First-principles data

Formula; Symmetry; Theory; Partial DOS of In 5s states at E_F per eV and In atom; Partial DOS of In 5p states at E_F per eV and In atom
hexagonal InMg3; #194; r2SCAN; 0.088; 0.62